ZnInON (Pca21); TASK; calculated excess of the least direct gap over the band gap in TASK: 0.00 eV